Computed values

Compound; Space group; Method; Cell volume [Å³]; Number of formula units Z
PtZnSi; F-43m, cubic; DFT-PBEsol; 193.7; 4